Crystal, Symmetry, Functional, Reflectivity (450 nm) [%], Reflectivity (550 nm) [%], Reflectivity (633 nm) [%], Reflectivity (650 nm) [%]
Ba₂Ga₄Al, "P2₁/m, No. 11", r²SCAN, 62, 61, 60, 59
EuPd2, Fd-3m, r²SCAN, 55, 57, 55, 56
NiRu₂PtAl₄, "R3̄m, No. 166", r²SCAN, 42, 47, 49, 49
Ti₂Mn₂RuIrSi₂, "P4̄m2, No. 115", r²SCAN, 56, 56, 54, 54
VIr₂Zn, "P4/mmm, No. 123", r²SCAN, 55, 57, 62, 63
YPtAl₃, "P2₁/m, No. 11", r²SCAN, 51, 56, 56, 56
CaMo₁₃P₉, "P6̄m2, No. 187", r²SCAN, 50, 54, 53, 53
FeCo₇, "Cmmm, No. 65", r²SCAN, 55, 64, 64, 64
La2YPd2AgIn3, Amm2, r²SCAN, 48, 55, 54, 54
TaNbMoFe, "F4̄3m, No. 216", r²SCAN, 60, 66, 67, 65
SmNiGa₂, "Cmmm, No. 65", r²SCAN, 38, 45, 51, 53
Y₄SbTeSe₂, "P2/m, No. 10", r2SCAN+rVV10, 25, 24, 28, 30